When rhombohedral Sr₂BN₂Br in R3̄m is calculated with r2SCAN meta-GGA, the distance to the next valence band is 0.24 eV.
When Co2HfGe2 in I4/mmm is calculated with PET-OMat-S (machine-learned potential), the volume is 15 Å³ per atom.
We ran r2SCAN meta-GGA on orthorhombic YMg₅Pt in Cmcm and found that its interband ε2 (3 eV) is 6.6 and its interband ε2 (5 eV) is 3.3.
When tetragonal La₂Ni₃P₄ in P4̄m2 is calculated with r2SCAN meta-GGA, the resistivity times mean free path along worst axis is 33.5 ×10⁻¹⁶ Ω m².